{"compound": "VP2O7", "space_group": "P21/c, monoclinic", "method": "r2SCAN+U", "volume of the conventional unit cell [Å³]": 586.4, "number of formula units Z": 4, "volume per atom [Å³]": 14.66}
{"compound": "PtVO4", "space_group": "Cmmm, orthorhombic", "method": "r2SCAN+U+rVV10", "volume of the conventional unit cell [Å³]": 123.4, "number of atoms in the cell": 12, "volume per atom [Å³]": 10.28}
{"compound": "KAuO", "space_group": "I4/mmm, tetragonal", "method": "r2SCAN+U", "volume of the conventional unit cell (24 atoms) [Å³]": 519.6}
{"compound": "NbV3Ni2", "space_group": "Fmm2, orthorhombic", "method": "PET-OMat-S (machine-learned potential)", "volume of the conventional unit cell (24 atoms) [Å³]": 327.6, "volume per atom [Å³]": 13.65}
{"compound": "Ba3Ti2SnO9", "space_group": "Cmmm, orthorhombic", "method": "DFT (r2SCAN)", "volume of the conventional unit cell [Å³]": 395.8, "number of atoms in the cell": 30}
{"compound": "CsTa8Te12", "space_group": "P-1, triclinic", "method": "vdW-DF-cx", "volume of the conventional unit cell (21 atoms) [Å³]": 723.0, "volume per atom [Å³]": 34.43}
{"compound": "Ba3Ta2TiO9", "space_group": "P-3m1, trigonal", "method": "hybrid DFT (HSE06)", "volume of the conventional unit cell [Å³]": 199.9, "number of atoms in the cell": 15, "volume per atom [Å³]": 13.33}
{"compound": "PtCd5", "space_group": "P-6m2, hexagonal", "method": "rVV10", "volume of the conventional unit cell (6 atoms) [Å³]": 127.7, "volume per atom [Å³]": 21.28}
{"compound": "KCN", "space_group": "Cc, monoclinic", "method": "PET-OMat-S (machine-learned potential)", "volume of the conventional unit cell (Z = 4) [Å³]": 286.4, "volume per atom [Å³]": 23.87}
{"compound": "CaRuSi", "space_group": "P4/nmm", "method": "DFT (r2SCAN)", "volume of the conventional unit cell (Z = 2) [Å³]": 120.1}
{"compound": "PbO2", "space_group": "C2/m, monoclinic", "method": "DFT (r2SCAN)", "volume of the conventional unit cell [Å³]": 264.4, "number of atoms in the cell": 18}
{"compound": "BaMo2(PO4)3", "space_group": "R-3c, rhombohedral", "method": "r2SCAN+U", "volume of the conventional unit cell (hexagonal axes, Z = 6) [Å³]": 1544}
{"compound": "Ba2SrGa2", "space_group": "P-3m1, trigonal", "method": "DFT-LDA", "volume of the conventional unit cell (5 atoms) [Å³]": 172.9}
{"compound": "PdHf2O6", "space_group": "P21/c, monoclinic", "method": "DFT (r2SCAN)", "volume of the conventional unit cell (Z = 8) [Å³]": 817.9, "volume per atom [Å³]": 11.36}
{"compound": "Si4Ge3Sn", "space_group": "Cm, monoclinic", "method": "DFT (r2SCAN)", "volume of the conventional unit cell [Å³]": 363.1, "number of formula units Z": 2, "volume per atom [Å³]": 22.69}
{"compound": "Fe2B3", "space_group": "Cmcm", "method": "hybrid DFT (HSE06)", "remark": "doubtful", "volume of the conventional unit cell (Z = 4) [Å³]": 168.6}